Calculated properties

compound & symmetry & method & calculated bandgap [eV] \\
\hline
SrTe3Zr & Pnma, #62 & r2SCAN+rVV10 & 0.00 \\
Co4CrSi4Ti3 & Pmc21, #26 & r2SCAN meta-GGA & 0.00 \\